First-principles data

K3Ba2UO6 [C2/m, no. 12] by DFT-HSE06 -> largest unsigned sphere-projected magnetic moment among uranium sites 0.89 μB